DFT results

Tl2Zr3OF12 in R-3m, No. 166 by DFT (r2SCAN) → E above hull 0.0 meV/atom, atomisation energy per atom 5.54 eV per atom, volumetric mass density 5.96 g/cm^3, E_form (SOC) -3.593 eV per atom
KCa2IO6 in Pmn21 by DFT (r2SCAN) → E above hull 0.0 meV/atom, atomisation energy per atom 4.28 eV per atom, volumetric mass density 3.89 g/cm^3, E_form (SOC) -1.939 eV per atom
BiMgS2Cl in C2/m, No. 12 by DFT (r2SCAN) → E above hull 0.0 meV/atom, atomisation energy per atom 3.44 eV per atom, volumetric mass density 4.80 g/cm^3, E_form (SOC) -1.141 eV per atom
RbAgFe2Br8 in P-3 by r2SCAN+U+rVV10 → E above hull 9 meV/atom, volumetric mass density 4.23 g/cm^3
Na6ZnTe4 in P6_3mc, No. 186 by r2SCAN+rVV10 → E above hull 0.0 meV/atom, atomisation energy per atom 2.69 eV per atom, volumetric mass density 3.66 g/cm^3, E_form (SOC) -0.997 eV per atom
GaZrBr7 in Pc, No. 7 by r2SCAN+rVV10 → E above hull 29 meV/atom, atomisation energy per atom 3.41 eV per atom, volumetric mass density 3.73 g/cm^3
K2UNp2S6 in C2/m, No. 12 by r2SCAN+rVV10 → E above hull 41 meV/atom, atomisation energy per atom 5.17 eV per atom, volumetric mass density 5.09 g/cm^3
RbKNbF6 in P-31c, No. 163 by DFT (r2SCAN) → E above hull 39 meV/atom, atomisation energy per atom 4.71 eV per atom, volumetric mass density 3.13 g/cm^3
Ca2Mg2GeSi in P4mm, No. 99 by DFT (r2SCAN) → E above hull 24 meV/atom, atomisation energy per atom 3.25 eV per atom, volumetric mass density 2.71 g/cm^3
Cs3GeSe3 in C2/m, No. 12 by r2SCAN+rVV10 → E above hull 0.0 meV/atom, atomisation energy per atom 3.28 eV per atom, volumetric mass density 4.41 g/cm^3
CsK2Bi2Br9 in P321, No. 150 by r2SCAN+rVV10 → E above hull 48 meV/atom, atomisation energy per atom 2.84 eV per atom, volumetric mass density 4.31 g/cm^3, E_form (SOC) -1.280 eV per atom
Ra2AmF8 in C2/m, No. 12 by DFT (r2SCAN) → E above hull 0.0 meV/atom, atomisation energy per atom 5.00 eV per atom, volumetric mass density 7.72 g/cm^3, E_form (SOC) -3.918 eV per atom
Rb2Au2ZrTe4 in C222, No. 21 by r2SCAN+rVV10 → E above hull 3 meV/atom, atomisation energy per atom 3.67 eV per atom, volumetric mass density 6.49 g/cm^3, E_form (SOC) -0.853 eV per atom
Rb2Ag2PuTe4 in C2/m, No. 12 by r2SCAN+rVV10 → E above hull 0.0 meV/atom, atomisation energy per atom 3.36 eV per atom, volumetric mass density 6.38 g/cm^3, E_form (SOC) -0.944 eV per atom
Rb2TiAt6 in Fm-3m by r2SCAN+rVV10 → E above hull 0.0 meV/atom, volumetric mass density 6.32 g/cm^3, E_form (SOC) -0.921 eV per atom
Ba2Ho(BO3)2Cl in P2_1/m, No. 11 by DFT (r2SCAN) (remark: 4f levels left out) → E above hull 0.0 meV/atom, volumetric mass density 5.17 g/cm^3